Calculations on CaCF [No. 12] with r²SCAN yield a cell volume of 176.9 Å³ and a number of formula units Z of 4.
With r²SCAN+rVV10, we obtain for Mg [P-6m2] a cell volume of 685.6 Å³ and a number of atoms in the cell of 29.
Calculations on MnPd3SiGe [Pnma] with PBE yield a cell volume (24 atoms) of 352.1 Å³.
Calculations on Rb₂Ca₂(SO₄)₃ [No. 198] with r²SCAN yield a cell volume (Z = 4) of 1194 Å³.